Calculated properties

Crystal	Space group	Case	Method	Remark	Result
PbFCl-type strontium fluorochloride	-	V_F	DD-RSH-CAM	-	transition level above valence band (+1/0) 6.72 eV; transition level below conduction band (+1/0) 2.69 eV; transition level above valence band (0/-1) 8.25 eV; transition level below conduction band (0/-1) 1.16 eV
Cd4Te3Se	R3m	Se_Cd, Wyckoff position 3a (0, 0, 0.74)	DFT-HSE06	further charges may be stable	transition level above valence band (+1/0) 0.13 eV; transition level below conduction band (+1/0) 1.06 eV